| formula | symmetry | functional | result |
|---|---|---|---|
| CrP | Pnma | r2SCAN | mean Cr on-site force constant 192 N/m; mean P on-site force constant 178 N/m |
| AgCu₂Se₄Ta | P4̄2m | r2SCAN+rVV10 | mean Ag on-site force constant 67 N/m; mean Cu on-site force constant 87 N/m; mean Ta on-site force constant 349 N/m; mean Se on-site force constant 151 N/m |
| mu-Nb₇Ni₆ | - | r2SCAN | mean Nb on-site force constant 162 N/m; mean Ni on-site force constant 151 N/m |
| stannite-type CuInSe₄Zn₂ | - | r2SCAN | mean Cu on-site force constant 61 N/m; mean Zn on-site force constant 93 N/m; mean In on-site force constant 141 N/m; mean Se on-site force constant 135 N/m |
| HfMnSe₄ | P2/m | r2SCAN+rVV10 | mean Mn on-site force constant 144 N/m; mean Hf on-site force constant 141 N/m; mean Se on-site force constant 113 N/m |
| hexagonal Si₂W | - | r2SCAN | mean W on-site force constant 332 N/m; mean Si on-site force constant 193 N/m |
| Ca₄O₆Rh | R3̄c | r2SCAN | mean Ca on-site force constant 123 N/m; mean Rh on-site force constant 572 N/m; mean O on-site force constant 154 N/m |
| barite (BaO₄S) | - | r2SCAN | mean Ba on-site force constant 88 N/m; mean S on-site force constant 1233 N/m; mean O on-site force constant 351 N/m |
| F₆Ni₂Pd | P3̄1m | r2SCAN+U | mean Ni on-site force constant 246 N/m; mean Pd on-site force constant 207 N/m; mean F on-site force constant 122 N/m |
| Fe₂KSe₃ | Cmcm | r2SCAN | mean K on-site force constant 11 N/m; mean Fe on-site force constant 163 N/m; mean Se on-site force constant 114 N/m |
| KCu4S3 | P4/mmm | r2SCAN | mean K on-site force constant 27 N/m; mean Cu on-site force constant 51 N/m; mean S on-site force constant 110 N/m |
| BaBi₂OSr₃ | I4mm | r2SCAN+rVV10 | mean Ba on-site force constant 55 N/m; mean Sr on-site force constant 74 N/m; mean Bi on-site force constant 65 N/m; mean O on-site force constant 76 N/m |
| Be₂MgTe₃ | Cc | r2SCAN+rVV10 | mean Mg on-site force constant 93 N/m; mean Be on-site force constant 93 N/m; mean Te on-site force constant 125 N/m |
| B₂CoW₂ | Immm | r2SCAN | mean W on-site force constant 324 N/m; mean Co on-site force constant 246 N/m; mean B on-site force constant 210 N/m |
| BaGd₂O₅Zn | Pnma | r2SCAN | mean Ba on-site force constant 86 N/m; mean Gd on-site force constant 236 N/m; mean Zn on-site force constant 170 N/m; mean O on-site force constant 137 N/m |
| BaPd2S4 | P21/m | r2SCAN | mean Ba on-site force constant 50 N/m; mean Pd on-site force constant 195 N/m; mean S on-site force constant 155 N/m |